monoclinic Bi1 Mg2 Na3 O6 (C2/m), neutral interstitial Li, supercell size: 36 atoms | DFT-r2SCAN | largest shift of a host atom 0.336 Å